Crystal & Space group & Functional & Result \\
\hline
rhombohedral bismuth arsenide BiAs & No. 160 & DFT (PBEsol) & conventional cell volume (hexagonal axes) 163.2 Å³; number of formula units Z 3; volume per atom 27.20 Å³ \\
rhombohedral Ba2NH & No. 160 & HSE06 hybrid DFT & conventional cell volume (hexagonal axes) 282.7 Å³; number of atoms in the cell 12 \\
Hg2MgSeTe2 & P3m1 & PET-OMat-S (machine-learned potential) & unit-cell volume (6 atoms) 201.4 Å³ \\
rhombohedral Ag2Cu7 intermetallic & No. 148 & r2SCAN meta-GGA & cell volume V (hexagonal axes) 347.1 Å³; number of formula units Z 3 \\
Ge5SSeTe3 & Cm & HISS+SOC & unit cell volume 517.1 Å³; number of atoms in the cell 20 \\
triclinic K9Sm3Si12O32F2 & No. 2 & r2SCAN meta-GGA & volume of the unit cell 892.6 Å³; number of atoms in the cell 58; volume per atom 15.39 Å³ \\
L12 LuPt3 & Pm-3m & DFT (PBEsol) & volume of the unit cell (Z = 1) 65.28 Å³; volume per atom 16.32 Å³ \\
hexagonal zirconium iridium silicide ZrIrSi & No. 189 & r2SCAN+SOC & cell volume V (9 atoms) 143.5 Å³; volume per atom 15.95 Å³ \\
Rb2P5N & Fmmm & DFT-LDA & cell volume (32 atoms) 901.3 Å³; volume per atom 28.17 Å³ \\
NaCl-type ScS & - & M06-SX & unit-cell volume (Z = 4) 140.7 Å³ \\
orthorhombic Pb2BeSSe2 & No. 44 & DFT-LDA & conventional cell volume 262.5 Å³; number of formula units Z 2 \\
CuTeF6 & Fm-3m & r2SCAN-L & cell volume 540.0 Å³; number of atoms in the cell 32; volume per atom 16.87 Å³ \\
wurtzite ZnTe & - & HSEsol & unit-cell volume 112.0 Å³; number of formula units Z 2 \\
orthorhombic TiSiO4 & No. 65 & rigid-ion Morse (force field) & unit cell volume 112.4 Å³; number of atoms in the cell 12; volume per atom 9.369 Å³ \\
cubic Mn12Fe17 intermetallic & No. 217 & r2SCAN meta-GGA & volume of the conventional unit cell 718.0 Å³; number of formula units Z 2; volume per atom 12.38 Å³ \\
rhombohedral titanium molybdenum germanide TiMoGe & No. 160 & SevenNet-0 (machine-learned potential) & cell volume (hexagonal axes) 161.8 Å³; number of atoms in the cell 9; volume per atom 17.98 Å³ \\